## Pd2YSi2 (I4/mmm)
SevenNet-0 (machine-learned potential) results
unit-cell volume (Z = 2): 172.8 Å³

## TiTlCl3 (P-1)
r²SCAN+U results
unit-cell volume (10 atoms): 266.1 Å³
volume per atom: 26.61 Å³